{"formula": "Hf2Ag3F14", "sg": "C2/m", "xc": "r²SCAN+DMFT at 600 K, paramagnetic", "largest instantaneous local moment along one axis by DMFT [μB]": 0.96, "paramagnet's largest lasting local moment along one axis by DMFT [μB]": 0.92, "gap of the paramagnet by DMFT [eV]": 4.2}
{"formula": "V3SnO9", "sg": "Cc", "xc": "r²SCAN+DMFT at 600 K, paramagnetic", "largest instantaneous local moment along one axis by DMFT [μB]": 1.57, "paramagnet's largest lasting local moment along one axis by DMFT [μB]": 0.82}